Computed values

zinc hexafluoroantimonate [P-1, no. 2] by r2SCAN+rVV10 => highest phonon frequency ω_max 724 cm⁻¹, maximum longitudinal phonon frequency at the Gamma point 724 cm⁻¹, centroid of the phonon DOS 308 cm⁻¹, Debye temperature from the first moment of the phonon density of states 591 K, widest gap in the phonon density of states 119 cm⁻¹, zero-point energy correction 57.3 meV/atom
Gd8Si4O19 [P1, no. 1] by r²SCAN (remark: the magnetic order is undecided) => magnetic moment 0.00 μB per atom
WMoF6 [R-3, no. 148] by r2SCAN+U and HSE06 => optical dielectric constant 2.75, ionic part of the relative permittivity 2.01, real part of the refractive index 1.66, optical birefringence 0.051, reflectance R (hν < Eg) 0.061, optical polarizability 10.0 Å³ per formula unit
WAl6Ge [Pm-3, no. 200] by r²SCAN => interband ε2 at 3 eV 35, interband ε2 at 5 eV 10